DFT results

Dy2OS2 (Pnma, orthorhombic), at 600 K by r²SCAN => median v_g of heat-carrying phonons along the κ_max direction 1.8 km s⁻¹, median lifetime of heat-carrying phonons along the direction of highest thermal conductivity 4.6 ps
cubic Laves phase LaRu2 by GGA-PBEsol => E_f -0.06 eV per atom
Hf3NbZn2 (P4/mmm) by r²SCAN => unscreened plasma energy of the conduction electrons 4.41 eV, minimum unscreened plasma energy over polarizations 2.35 eV, lowest bulk plasmon energy 16.80 eV, solar absorptance α_s (opaque) 44 %, T_lum (film thickness 10 nm) 23 %, spectral extent of optical hyperbolicity 0.00 eV
Sr5CaAl2O8F2 (Fmm2), Mg on Al's site by r2SCAN with HSE06 band edges (remark: further charges may be stable) => zero-phonon energy for electron capture at a centre of charge 0 4.57 eV, d_FC (electron capture, initial charge state 0) 1.41 eV, ⟨ħω⟩ (e⁻ capture, initial q = 0) 53 meV, HR factor S, lower limit (e⁻ capture, charge state 0) 26.5, classical NMP barrier (e⁻ capture, initial charge state 0) 1.77 eV, E_em (radiative e⁻ capture, initial charge 0) 3.16 eV
MgNb2Rh3Bi3 (Cc, monoclinic) by r2SCAN shifted to the HSE06 gap => refractive index at 589 nm at 7° to the c axis 5.47, refractive index along the b axis at 589 nm 5.98, refractive index at 589 nm nearly normal to the bc plane 6.01
Rb2CrF5 (Pnma, orthorhombic) by r2SCAN+U => energy above hull (E_hull) 0.0 meV per atom, theoretical density 4.09 g/cm^3
Fm-3m Au(110) on I-42d CuGaTe2(110) by r2SCAN+rVV10 with HSE06 band edges (remark: this method failed a lab check: a barrier's change between two metals on one substrate) => E_c − E_F at the interface 0.843 eV, E_F − E_v at the interface 0.357 eV
Tl2YAcSe4 (P2/m, monoclinic) by r2SCAN+rVV10 => electron effective mass m* 0.93 m₀
CO2 (Cc, monoclinic) by r²SCAN => theoretical density 3.108 g/cm^3, average distance from each atom to its closest neighbor 1.382 angstrom, cell parameter a 4.044 angstrom, b lattice parameter 6.935 angstrom, c 6.710 angstrom, angle between the a and c axes of the conventional cell 91.54 ° [experiment: CO2 (cubic, Pa-3): density 1.56 g/cm³ (194 K)]
SrTaSb2 (R-3m, rhombohedral) by mBEEF => D(E) averaged from about 0.2 eV below to about 0.2 eV above E_F 0.645 states/eV per atom, avg. Fermi velocity v_F 3.539 10⁵ m/s
MgHg2Zn3Te6 (P3m1, trigonal), -1.2% uniaxial strain along [0001] by HSE => lowest zone-center optical phonon frequency (negative if imaginary) 17.79 cm^-1
Mg3Cd2ZnS6 (P-4m2, tetragonal) by r²SCAN => V/N 23.0 Å^3/atom